We ran DFT-r2SCAN on Y2IrSe (No. 166) and found that its ε_1 at 633 nm is 4.4 and its absorptive part ε_2 of the complex permittivity for 633 nm light is 15.